First-principles data

GaO2V (R-3m, no. 166) / GGA-PBEsol / calculated VBM–CBM gap: 0.00 eV